First-principles data

Formula  Symmetry  Method  Result
orthorhombic MoRh$_2$  Pnma  r2SCAN  unit-cell volume (12 atoms) 170.4 Å³; volume per atom 14.20 Å³
La4BiO4Br  C2/m  r2SCAN+rVV10  unit-cell volume (Z = 2) 444.6 Å³; volume per atom 22.23 Å³
orthorhombic InNbO$_4$  Pnc2  SevenNet-l3i5 (machine-learned potential)  unit-cell volume (Z = 2) 152.3 Å³
AgRuAu2  I-4m2  HSE06  unit-cell volume 135.4 Å³; number of atoms in the cell 8
SrZrO2  R3m  LDA  unit-cell volume (hexagonal axes, Z = 3) 217.8 Å³; volume per atom 18.15 Å³
trigonal CsLi$_3$Pt$_6$  P-31m  PBE  unit-cell volume 201.7 Å³; number of formula units Z 1
VNICl3  P-1  r2SCAN+D3(BJ)  unit-cell volume 311.9 Å³; number of atoms in the cell 12
Ca4In3Ga  P4/mmm  r2SCAN  unit-cell volume 218.6 Å³; number of formula units Z 1
orthorhombic S$_2$SbSr$_4$  Cmcm  r2SCAN+rVV10  unit-cell volume (28 atoms) 906.1 Å³
cubic AlMo  Fd-3m  HSE06  unit-cell volume (Z = 8) 235.7 Å³; volume per atom 14.73 Å³
B20 GeMn  -  PET-OMat-S (machine-learned potential)  unit-cell volume 109.2 Å³; number of atoms in the cell 8; volume per atom 13.65 Å³
tetragonal Co$_2$NiPd$_2$  I4mm  MACE-MPA-0 (machine-learned potential)  unit-cell volume (Z = 2) 128.6 Å³
Ag6SbNbS8  P-4m2  HSE06  unit-cell volume 499.9 Å³; number of formula units Z 1; volume per atom 31.25 Å³
W  Im-3m  r2SCAN  unit-cell volume (2 atoms) 31.94 Å³
tetragonal Ag$_2$AuIn  P4/mmm  PBEsol  unit-cell volume (4 atoms) 71.04 Å³
monoclinic Ir$_2$NiPtSi$_4$  Pm  LDA  unit-cell volume (Z = 1) 109.4 Å³; volume per atom 13.68 Å³